Computed values

Task: estimate the r²SCAN+U result for Bi2ZnMnO6 (P4mm).
Answer: E_hull 98 meV per atom, theoretical density 8.22 g cm⁻³ and formation energy per atom including spin-orbit coupling -1.413 eV atom⁻¹

Task: estimate the r2SCAN result for AgPd₃Sr₂ (R3̄m, No. 166).
Answer: principal EFG component Vzz at the Sr site -0.13 ×10²¹ V/m², strontium electric field gradient (EFG) asymmetry parameter 0.00, magnitude of the Sr quadrupole coupling constant 0.936 MHz, highest pure quadrupole resonance frequency of strontium 0.156 MHz, principal EFG component Vzz at the Pd site -11.6 ×10²¹ V/m² and palladium electric field gradient (EFG) asymmetry parameter 0.26

Task: estimate the Boltzmann equation in r²SCAN+rVV10 result for MgZn2P2 (P-3m1).
Answer: Wigner coherence term as a fraction of the total lattice thermal conductivity at 300 K (r2SCAN, Boltzmann transport) 5.00 %, lattice thermal conductivity anisotropy ratio κ_max/κ_min at 300 K (BTE, r2SCAN) 1.42, minimum principal component of κph(300 K) from the BTE at the r²SCAN level 3.06 W/m·K, r2SCAN BTE mode-averaged phonon linewidth normalized by frequency at 300 K 4.20 % and direction-averaged lattice thermal conductivity κL at 300 K from dispersion-corrected r2SCAN 3.92 W/m·K

Q: What does HSE06+D3 give for Be₄PoTe₃ (P4̄3m, No. 215)?
A: The calculated Eg^dir is 2.05 eV, the calculated band gap in the presence of spin-orbit coupling is 1.56 eV and the theoretical density is 5.98 g cm⁻³.

Q: What does r²SCAN+U give for VLa₃O₆ (Cmc2₁, No. 36)?
A: The square root of the a-axis mean-square displacement of O at 298 K is 0.097 angstrom, the square root of the b-axis mean-square displacement of O at 298 K is 0.092 angstrom and the rms thermal displacement of O atoms parallel to c at 298 K is 0.089 angstrom.

Q: What does r2SCAN give for In₂Pr₅As₄ (I4/mmm, No. 139)?
A: The theoretical density is 6.59 g cm⁻³, the energy above the convex hull of competing phases is 31 meV per atom and the DOS at the Fermi level is 0.21 per eV per atom.

Q: What does r2SCAN give for Sr4RhSb (C2/c)?
A: The magnetisation μ0M is 0.010 T and the spin polarization at the Fermi level is -8 %.

Task: estimate the r2SCAN result for Cu₆Pd₁₂Hf (R3̄, No. 148).
Answer: principal EFG component Vzz at the Hf site -3.28 ×10²¹ V/m², hafnium electric field gradient (EFG) asymmetry parameter 0.00, magnitude of the Hf quadrupole coupling constant 267 MHz, highest pure quadrupole resonance frequency of hafnium 57.2 MHz, principal EFG component Vzz at the Cu site 0.71 ×10²¹ V/m² and copper electric field gradient (EFG) asymmetry parameter 0.45